r²SCAN+rVV10 predicts that NiTi3VZn in Imm2, No. 44 has a volume of the unit cell of 348.5 Å³ and a number of atoms in the cell of 24.

MACE-MPA-0 (machine-learned potential) predicts that Hf2RuPdP2 in Cm has a volume of the unit cell of 213.2 Å³ and a number of formula units Z of 2.

EAM (force field) gives gamma-CuTi a volume of the unit cell of 59.39 Å³ and a number of formula units Z of 2.

MACE-MPA-0 (machine-learned potential) gives Ge3Hf2SiV6 in C2, No. 5 a volume of the unit cell of 368.7 Å³ and a number of atoms in the cell of 24.

r2SCAN meta-GGA gives HgK2Se4Si in I-42m, No. 121 a volume of the unit cell of 442.0 Å³, a number of formula units Z of 2 and a volume per atom of 27.63 Å³.

PBE0 predicts that gadolinium aluminate perovskite in Pnma, No. 62 has a volume of the unit cell (20 atoms) of 207.0 Å³.

HSE06 hybrid DFT gives TaMoGa in I4mm a volume of the unit cell (Z = 2) of 96.63 Å³ and a volume per atom of 16.10 Å³.

SevenNet-l3i5 (machine-learned potential) gives wurtzite AlAs in P63mc a volume of the unit cell (4 atoms) of 94.18 Å³.